tin dioxide (space group P42/nmc, tetragonal) by DFT (PBE) -> volume of the conventional unit cell (Z = 2) 71.62 Å³
FeCoPdMn (space group Pmmm) by SevenNet-l3i5 (machine-learned potential) (remark: doubtful: it relaxed to a cell whose proportions differ from the given one's by over 8%) -> unit cell volume 53.16 Å³, number of formula units Z 1
TmIn3 (space group Pm-3m, cubic) by vdW-DF2 -> volume of the unit cell (4 atoms) 110.2 Å³
Hf3Zr9O4 (space group R32, rhombohedral) by r2SCAN meta-GGA -> volume of the unit cell (hexagonal axes) 852.5 Å³, number of formula units Z 3
Li5PbBi5ZnCl24 (space group I-4, tetragonal) by r2SCAN+rVV10 -> volume of the unit cell 1704 Å³, number of atoms in the cell 72
Na4CuIn3O8 (space group C2/m, monoclinic) by r2SCAN meta-GGA -> cell volume V (Z = 2) 387.2 Å³
PbVO2H (space group P4/mmm, tetragonal) by DFT (PBEsol) -> conventional cell volume (Z = 1) 56.27 Å³
GaGeO3 (space group P-31m, trigonal) by SCAN+rVV10 -> unit cell volume (10 atoms) 123.9 Å³, volume per atom 12.39 Å³
Al(SeH)Se (space group Pm) by r2SCAN+rVV10 -> unit cell volume 175.5 Å³, number of formula units Z 2
SnGe2S3 (space group P3m1, trigonal) by SevenNet-l3i5 (machine-learned potential) (remark: doubtful: it relaxed to a cell whose proportions differ from the given one's by over 8%) -> unit cell volume 140.8 Å³, number of atoms in the cell 6, volume per atom 23.47 Å³
Ti2Nb4N3Cl4F2 (space group C2/m, monoclinic) by r2SCAN+D4 -> unit cell volume (Z = 2) 437.1 Å³
HfTiSi2 (space group Pmc21, orthorhombic) by PET-OMat-S (machine-learned potential) -> unit cell volume 129.2 Å³, number of formula units Z 2
CoB (space group Pnma) by PET-OMat-S (machine-learned potential) -> unit cell volume 62.14 Å³, number of formula units Z 4
Lu2CdTiO6 (space group R3, rhombohedral) by r2SCAN meta-GGA -> unit cell volume (hexagonal axes) 383.1 Å³, number of atoms in the cell 30, volume per atom 12.77 Å³
ordered BeIn0.75Al1.25S4 (space group R-3m, rhombohedral) by r2SCAN meta-GGA -> unit cell volume (hexagonal axes) 1488 Å³, number of atoms in the cell 84, volume per atom 17.72 Å³
Ta8Ni3Pt (space group P422, tetragonal) by r2SCAN meta-GGA -> cell volume (12 atoms) 191.8 Å³